Crystal & Symmetry & System & Functional & Remark & Result \\
\hline
Sr2CaTi3Pd6Sb6 & P3m1 & - & DFT (r2SCAN) & - & density 6.92 g/cm³; energy above competing phases 4 meV/atom; cohesive energy 4.14 eV/atom \\
orthorhombic Ca3VN3(100)/tetragonal HfO2(001) interface & - & - & r2SCAN+rVV10 & - & work of separation 1.61 J/m²; shortest distance across 2.03 Å; interface dipole -2.09 eV \\
LaNbO4 & P2/c & - & r2SCAN shifted to the HSE06 gap & - & onset of direct absorption at 1 per μm 5.35 eV; calculated onset above band gap 0.40 eV; onset of direct absorption at 10 per μm 5.67 eV; direct absorption at 589 nm 0.00 per μm; efficiency of an ideal solar cell 0.5 μm thick by direct absorption 0.0 % \\
BaRuIrP2 & I-4m2 & - & DFT (r2SCAN) & - & width of hyperbolic range 0.00 eV; mean interband ε2 from 800 to 2500 nm 7.4 \\
Ba2VN3 & Cmce & - & hybrid DFT (HSE06) & - & electronic permittivity 6.00; refractive index 2.45; birefringence 0.114; reflectance below the gap 0.177; electronic polarisability 16.5 Å³ per formula unit \\
Ni2PdTe3 & P21/m & - & r2SCAN+rVV10 & - & nearest neighbours (Ni–Te) 2.46 Å; nearest neighbours (Ni–Pd) 2.70 Å \\
FeRh4Ge3 & P4/mmm & - & hybrid DFT (HSE06) & - & calculated band gap 0.0 eV \\
Rb3LuCl6 & R-3 & - & r2SCAN+rVV10 shifted to the HSE06 gap & - & onset of direct absorption at 1 per μm 6.63 eV; calculated onset above band gap 0.11 eV; onset of direct absorption at 10 per μm 7.20 eV; direct absorption at 589 nm 0.00 per μm; efficiency of an ideal solar cell 0.5 μm thick by direct absorption 0.0 % \\
RuGa on AlAs(001) & - & - & r2SCAN with HSE06 band edges & this method failed its lab check & electron barrier 1.02 eV; hole barrier 0.97 eV \\
VFe5Rh6 & P2/m & - & DFT (r2SCAN) & - & magnetisation 1.42 T; spin polarisation at Fermi level -63 % \\
Hf2GeS4Se2 & Cm & under uniaxial strain of -1.5% in the [010] direction & SevenNet-0+D3(BJ) (machine-learned potential) & without LO-TO splitting & top optical phonon 313 cm⁻¹ \\
SrS & Pm-3m & (211)-oriented surface, SrS-terminated, with SrS beneath, from the bulk band edges & DFT (r2SCAN) & - & surface ionization energy 4.2 eV \\